Computed values

| compound | symmetry | functional | result |
|---|---|---|---|
| RbNa5Te3 | Cmcm | r2SCAN+rVV10 | mean Bader basin volume (Rb) 33.5 Å³; mean Bader basin volume (Na) 11.0 Å³; mean Bader basin volume (Te) 68.5 Å³ |
| Ca₂TiNbO₆ | No. 11 | r2SCAN+U | mean Bader basin volume (Ca) 11.5 Å³; mean Bader basin volume (Ti) 8.0 Å³; mean Bader basin volume (Nb) 8.8 Å³; mean Bader basin volume (O) 13.2 Å³ |